Sc<sub>3</sub>NiBC<sub>3</sub> in Cm, #8
functional: GGA-PBE
volume of the unit cell: 186.8 Å³
number of atoms in the cell: 16